SrPtAu11 (P-1), neutral Au vacancy (site 2 of 7), 26-atom cell, from the pure elements; r2SCAN+SOC (remark: doubtful: it includes the strain energy of another functional's geometry); defect formation energy 0.88 eV
HgCd4Te5 (I-4), neutral Te vacancy, Te-rich; r2SCAN+rVV10; defect formation energy 2.12 eV
Cd₄Zn₄Se₇Te (P3m1), V(Se)⁰ defect (site 6 of 7), 48-atom host supercell, chemical potentials taken from the elemental phases; r2SCAN+D3(BJ)-ATM (remark: doubtful: it includes the strain energy of another functional's geometry); defect formation energy 3.84 eV
GaBPSb (Cm), V(B)⁰ defect (site 3 of 3), 24-atom host supercell, chemical potentials taken from the elemental phases; PBEsol; defect formation energy 0.01 eV
InGa7P5As3 (Pm), neutral Ga vacancy (site 6 of 7), 32-atom cell, from the pure elements; SevenNet-0+D3(BJ) (machine-learned potential); defect formation energy 2.96 eV
Li₂Al₂W₃TeO₁₆ (P1), V(O)⁰ defect, O-rich; r²SCAN; defect formation energy 1.95 eV
K₃PtO₄ (I4/mmm), V(O)⁰ defect, O-rich; r²SCAN; defect formation energy 1.72 eV
Au₄In₃Sb (I4/mmm), V(Au)⁰ defect (next to 4 In and 2 Sb), 32-atom host supercell, chemical potentials taken from the elemental phases; PET-MAD-S 1.6 (machine-learned potential); defect formation energy 0.28 eV
Mn4Ta2O9 (P-3c1), neutral Mn vacancy, site 4d at 1/3 2/3 0.3, Mn-rich; r2SCAN+U; defect formation energy 3.34 eV
ordered W₀.₂Mo₀.₈N (P6̄m2), V(Mo)⁰ defect (site 1 of 2), 40-atom host supercell, chemical potentials taken from the elemental phases; optB86b-vdW (remark: doubtful: it includes the strain energy of another functional's geometry); defect formation energy 0.00 eV
K₂VFCl₄ (P4/mmm), Vac(V)⁰ defect, 32-atom host supercell, chemical potentials taken from the elemental phases; vdW-DF-cx (remark: doubtful: it includes the strain energy of another functional's geometry); defect formation energy 5.18 eV
ordered Ge₀.₈₇₅Si₀.₁₂₅ (P2₁/m), Si(Ge)⁰ defect (site 5 of 7), Ge-rich limit, 64-atom supercell; r²SCAN; defect formation energy -0.15 eV